DFT results

compound, space group, case, method, 50% thermal conductivity accumulation frequency at 100 nm grain size [cm-1], 90% thermal conductivity accumulation frequency at 100 nm grain size [cm-1]
Mg2Al2Se4S, "P-3m1, #164", at 600 K, r2SCAN+rVV10, 80, 139
SrEr2S4, "Pnma, #62", at 600 K, r²SCAN, 49, 114
CaCrP2O7, P-1, at 300 K, r2SCAN+U, 88, 253
double perovskite La2MgGeO6, -, at 600 K, r²SCAN, 106, 527